Computed values

## TlInS2 (R-3m)
r2SCAN meta-GGA results
phonon free energy at 50 K: 24 meV per atom
phonon free energy at 100 K: 17 meV per atom
phonon free energy at 200 K: -9 meV per atom
phonon free energy at 298 K: -47 meV per atom
phonon free energy at 600 K: -206 meV per atom
phonon free energy at 1000 K: -476 meV per atom

## rhombohedral ordered Cd₀.₅Zn₀.₅Te (R3m)
r2SCAN+rVV10 results
phonon free energy at 50 K: 19 meV per atom
phonon free energy at 100 K: 11 meV per atom
phonon free energy at 200 K: -18 meV per atom
phonon free energy at 298 K: -59 meV per atom
phonon free energy at 600 K: -229 meV per atom
phonon free energy at 1000 K: -514 meV per atom